DFT results

1. trigonal Ta2K3As4O12Cl [P-3, trigonal]: r2SCAN total magnetic moment per formula unit 0.00 μB